Simulation summary

Within DFT (PBEsol), GeN$_2$Zn [R-3m] is found to have a lowest optical phonon at the zone centre (negative if imaginary) of 92.67 cm⁻¹, a mean lattice thermal conductivity at 300 K of 6.056 W/(m K), a lattice thermal conductivity across the c axis at 300 K of 7.192 W/(m K) and a mean lattice thermal conductivity at 300 K with a single isotope of each element of 6.147 W/(m K).
Within DFT (PBE), C$_5$Ge$_3$ [P-43m] (lattice fixed to that of Si$_3$C$_5$) is found to have a lowest optical phonon at the zone centre (negative if imaginary) of 231.6 cm⁻¹.
Within DFT (PBEsol), CHfNTi [P4/mmm] is found to have a lowest optical phonon at the zone centre (negative if imaginary) of 226.8 cm⁻¹, a resistivity from phonons at 300 K (in the basal plane) of 14.72 μΩ cm, a resistivity from phonons at 300 K (along c) of 14.89 μΩ cm, an electron-phonon coupling constant λ of 0.486 and an electrons' mean free path at 300 K of 7.371 nm.
Within DFT (PBEsol), ZnO [P42/mnm] is found to have a lowest optical phonon at the zone centre (negative if imaginary) of 37.84 cm⁻¹.